First-principles data

* TlAlPAs (P3m1, trigonal): WC volume of the conventional unit cell 202.9 Å³, number of atoms in the cell 8, volume per atom 25.37 Å³
* CrNiP4 (P21212): r²SCAN unit-cell volume 176.3 Å³, number of atoms in the cell 12
* HAsSe3 (R-3, rhombohedral): PBE+D3(BJ) conventional cell volume (hexagonal axes, 30 atoms) 533.0 Å³
* Lu3HfPt4Sn4 (I-42m, tetragonal): r²SCAN unit cell volume (24 atoms) 544.3 Å³
* Co3Pt3Ni (R3m, rhombohedral): PBEsol volume of the conventional unit cell (hexagonal axes) 268.1 Å³, number of formula units Z 3
* YIn3N4 (Cm, monoclinic): r2SCAN+rVV10 unit cell volume 257.4 Å³, number of atoms in the cell 16
* AuFeOTe (Cmme): PBE unit-cell volume 309.2 Å³, number of atoms in the cell 16
* Sn3SSe5 (R3, rhombohedral): PET-OMat-S+D3(BJ) (machine-learned potential) cell volume (hexagonal axes, 27 atoms) 682.0 Å³, volume per atom 25.26 Å³